Computed values

compound  symmetry  method  remark  highest longitudinal-optic (LO) polar mode frequency [1/cm]
ZnMoF6  R-3  r2SCAN+U and HSE06  -  671
TlFeO3  Pnma  r2SCAN+U and HSE06  -  618
BaGa2GeS6  P1  r2SCAN  -  419
TiNbF6  I4/mmm  r2SCAN+U and HSE06  has imaginary modes  678
Gd6WO12  R-3  PBEsol+U  -  655
Sr2SnBiP  P2_1/m  r2SCAN and r2SCAN+rVV10  -  315